First-principles data

Calculations on the Zr-Au-In compound Zr<sub>2</sub>Au<sub>2</sub>In (P4<sub>2</sub>/mnm) with DFT (r2SCAN) yield a unit cell volume of 406.7 Å³ and a number of atoms in the cell of 20.